Simulation summary

At the SevenNet-l3i5 (machine-learned potential) level, BaLaCuO4 [Fmm2] shows a unit cell volume (Z = 4) of 406.4 Å³.
At the PBEsol+D3 level, RbLiZnO2 [I-4m2, tetragonal] shows a unit cell volume (Z = 2) of 135.3 Å³ and a volume per atom of 13.53 Å³.
According to PBEsol, NiThO [Cmcm, orthorhombic] has a unit cell volume of 198.1 Å³, a number of atoms in the cell of 12 and a volume per atom of 16.51 Å³.
According to r2SCAN, CaTiN2 [I4_1/amd, tetragonal] has a unit cell volume (Z = 4) of 186.9 Å³.
At the r²SCAN+U level, Ni6OF11 [P1, triclinic] shows a unit cell volume of 199.3 Å³, a number of formula units Z of 1 and a volume per atom of 11.07 Å³.
According to HSE06+D3(BJ), SiTe [Cmc21] has a unit cell volume (Z = 4) of 211.5 Å³.
At the MEAM (force field) level, γ-TiAl [P4/mmm] shows a unit cell volume (Z = 1) of 33.10 Å³ and a volume per atom of 16.55 Å³.
According to PBEsol, BaSrNb4O12 [P2/m, monoclinic] has a unit cell volume (18 atoms) of 266.1 Å³.
At the r2SCAN level, Sc2Sn3 [Immm] shows a unit cell volume of 245.2 Å³ and a number of atoms in the cell of 10.
According to r2SCAN, Co8AuGe8Te7 [P1, triclinic] has a unit cell volume (24 atoms) of 424.8 Å³.
At the r²SCAN+SOC level, Be2CuAlTe4 [I-42m, tetragonal] shows a unit cell volume of 400.2 Å³ and a number of formula units Z of 2.
According to PET-OMat-S (machine-learned potential), YHfPt4Zn2 [P-6m2] has a unit cell volume of 145.1 Å³ and a number of formula units Z of 1.
According to PET-OMAD-S (machine-learned potential), Pd3Ag2Sb [P2/m, monoclinic] has a unit cell volume of 97.15 Å³ and a number of atoms in the cell of 6.
According to r2SCAN, YBiAl2O6 [Pmn2_1, orthorhombic] has a unit cell volume (Z = 2) of 210.4 Å³ and a volume per atom of 10.52 Å³.
According to r²SCAN+rVV10, CoSbTe [P2/m, monoclinic] has a unit cell volume (Z = 2) of 124.1 Å³ and a volume per atom of 20.69 Å³.
At the PBEsol level, Ba3Sr3SnPb2Ge3 [C2, monoclinic] shows a unit cell volume of 806.1 Å³, a number of atoms in the cell of 24 and a volume per atom of 33.59 Å³.
At the PBEsol level, CuBr [Fm-3m, cubic] shows a unit cell volume (8 atoms) of 146.0 Å³.
According to PBEsol0, Sc2O2S [P-3m1, trigonal] has a unit cell volume (Z = 1) of 65.98 Å³.
At the LDA level, Ruddlesden-Popper Sr2MoO4 shows a unit cell volume (14 atoms) of 188.1 Å³.
At the PET-OMAD-S (machine-learned potential) level, K2TaVO6 [Amm2, orthorhombic] shows a unit cell volume of 244.9 Å³, a number of formula units Z of 2 and a volume per atom of 12.25 Å³.
According to r²SCAN+rVV10, FrTl3Cl4 [Cmmm, orthorhombic] has a unit cell volume of 560.2 Å³ and a number of formula units Z of 2.
According to PET-OMat-S (machine-learned potential), AuBe [P213] has a unit cell volume (Z = 4) of 104.0 Å³ and a volume per atom of 13.00 Å³.
According to r²SCAN+rVV10, Rb2AgU2S6 [C2/m, monoclinic] has a unit cell volume of 633.4 Å³, a number of atoms in the cell of 22 and a volume per atom of 28.79 Å³.
According to PBEsol, Si7Ge [P-43m, cubic] has a unit cell volume of 163.5 Å³ and a number of formula units Z of 1.